Calculated properties

Within HSE06+BSE, LaYTa$_{2}$O$_{8}$ [No. 82] (remark: doubtful) is found to have a binding energy E$_{b}$ of the lowest-energy direct exciton of 1.135 eV, a lowest bright exciton energy of 5.428 eV and an index of refraction n at a wavelength of 589 nm accounting for electron-hole attraction of 2.070.
Within HSE06+BSE, ilmenite MgTiO$_{3}$ is found to have a binding energy E$_{b}$ of the lowest-energy direct exciton of 0.923 eV, a lowest bright exciton energy of 4.361 eV and an index of refraction n at a wavelength of 589 nm accounting for electron-hole attraction of 2.237. Experiment gives it a refractive index of 2.19 (geikielite (hexagonal), mean index).
Within HSE06+BSE, CsRbHOBr [No. 1] (using the CsRbHOCl cell parameters) is found to have a binding energy E$_{b}$ of the lowest-energy direct exciton of 0.741 eV, a lowest bright exciton energy of 4.142 eV and an index of refraction n at a wavelength of 589 nm accounting for electron-hole attraction of 1.775.
Within HSE06+BSE, Ge$_{2}$H$_{4}$O$_{2}$SSe [No. 7] (pressure: 1 GPa) is found to have a binding energy E$_{b}$ of the lowest-energy direct exciton of 0.565 eV and an index of refraction n at a wavelength of 589 nm accounting for electron-hole attraction of 2.323.
Within HSE06+BSE, Rb$_{2}$KCl$_{3}$ [No. 164] is found to have a binding energy E$_{b}$ of the lowest-energy direct exciton of 1.130 eV, a lowest bright exciton energy of 5.122 eV and an index of refraction n at a wavelength of 589 nm accounting for electron-hole attraction of 1.686.
YO$_{2}$ [No. 12] was studied in HSE06+BSE, where its binding energy E$_{b}$ of the lowest-energy direct exciton equals 2.071 eV, its lowest bright exciton energy equals 3.954 eV and its index of refraction n at a wavelength of 589 nm accounting for electron-hole attraction equals 2.096.
Within HSE06+BSE, Sr2ZrHfO6 [Fm-3m] is found to have a binding energy E$_{b}$ of the lowest-energy direct exciton of 0.562 eV and an index of refraction n at a wavelength of 589 nm accounting for electron-hole attraction of 2.088.
Within HSE06+BSE, β-cristobalite SiO2 [I-42d] (+2.4% biaxial strain in the (100) plane, other dimensions held) is found to have a binding energy E$_{b}$ of the lowest-energy direct exciton of 1.340 eV and an index of refraction n at a wavelength of 589 nm accounting for electron-hole attraction of 1.506. When unstrained SiO2 (quartz) is measured, the refractive index is 1.544 (white light). When unstrained SiO2 (α-quartz, P3121) is measured, the exciton binding energy is 0.6 eV (single crystal, approximate, absorption edge minus first exciton peak).
Within HSE06+BSE, CaHfN$_{2}$O$_{8}$ [No. 147] is found to have a binding energy E$_{b}$ of the lowest-energy direct exciton of 1.226 eV, a lowest bright exciton energy of 4.360 eV and an index of refraction n at a wavelength of 589 nm accounting for electron-hole attraction of 1.935.
RaAs$_{2}$O$_{6}$ [No. 162] was studied in HSE06+BSE, where its binding energy E$_{b}$ of the lowest-energy direct exciton equals 0.704 eV and its index of refraction n at a wavelength of 589 nm accounting for electron-hole attraction equals 1.939.
C$_{2}$H$_{12}$Ga$_{2}$N$_{2}$ [No. 14] ([001]–[010] shear strain: +1.5%) was studied in HSE06+BSE, where its binding energy E$_{b}$ of the lowest-energy direct exciton equals 1.275 eV, its lowest bright exciton energy equals 4.969 eV and its index of refraction n at a wavelength of 589 nm accounting for electron-hole attraction equals 1.832.
Within G0W0+BSE, C$_{6}$H$_{16}$O$_{14}$ [No. 2] (pressure: 2 GPa) is found to have a binding energy E$_{b}$ of the lowest-energy direct exciton of 1.244 eV and an index of refraction n at a wavelength of 589 nm accounting for electron-hole attraction of 1.625.